First-principles data

Calculations on tetragonal Ti<sub>5</sub>Se<sub>4</sub> (110) on CsCl-type HoMg (100) with r2SCAN+rVV10 yield a work of separation of 1.68 J/m², a shortest distance across of 2.77 Å and a contact potential of 0.51 eV.
With r2SCAN+U, we obtain for FeMg<sub>3</sub>O<sub>4</sub> [Fmmm] a volume of 9.6 Å³ per atom.
Calculations on Co4Nb3V [I4/mmm] with PET-OMat-S (machine-learned potential) yield an energy of formation of -0.04 eV per atom.
With r2SCAN, we obtain for NiAs-type MgSe a volume of 20.5 Å³ per atom.
Calculations on FeMnO<sub>6</sub>Sr<sub>2</sub> [Fm-3m] with r2SCAN+U yield a reflectance (450 nm) of 25 %, a reflectance (550 nm) of 20 %, a reflectance (633 nm) of 12 % and a reflectance (650 nm) of 10 %.
Calculations on Cl<sub>6</sub>RbSb [C2/c] with HSE06 yield a calculated least direct gap of 3.41 eV, a calculated band gap with spin-orbit coupling of 3.41 eV and a calculated least direct gap with spin-orbit coupling of 3.41 eV.
With r2SCAN, we obtain for K<sub>3</sub>Cm(PO<sub>4</sub>)<sub>2</sub> [P2<sub>1</sub>/m] a mean Bader basin volume (K) of 18.1 Å³, a mean Bader basin volume (Cm) of 16.8 Å³, a mean Bader basin volume (P) of 2.8 Å³ and a mean Bader basin volume (O) of 15.4 Å³.
With r2SCAN, we obtain for BiCaGaO<sub>5</sub> [C2/c] an energy above hull of 2 meV/atom, a cohesive energy of 4.60 eV/atom, a density of 6.04 g/cm³ and a formation energy with spin-orbit coupling of -1.869 eV/atom.
With r2SCAN, we obtain for Cu<sub>4</sub>PdYb [F-43m] a nearest neighbours (Cu–Cu) of 2.46 Å, a nearest neighbours (Pd–Cu) of 2.90 Å and a nearest neighbours (Yb–Cu) of 2.90 Å.
Calculations on BaCV [P4/nmm] with r2SCAN yield a volume of 26.7 Å³ per atom.
With r2SCAN, we obtain for Ga<sub>2</sub>YZn<sub>2</sub> [I4/mmm] an elastic constant (C11) of 137 GPa, an elastic constant (C12) of 44.9 GPa, an elastic constant (C13) of 69.6 GPa, an elastic constant (C33) of 136 GPa, an elastic constant (C44) of 49.4 GPa and an elastic constant (C66) of 53.0 GPa.
Calculations on Na<sub>3</sub>O<sub>8</sub>PtSc<sub>3</sub> [R-3m] with r2SCAN yield a calculated band gap of 2.47 eV.